DFT results

crystal  symmetry  method  net moment per formula unit [μB]
Mn2InGe  I4mm  DFT (r2SCAN)  6.90
Hf1 Se12 Tc1 Ti1 Zr3  P1  r²SCAN+rVV10  0.00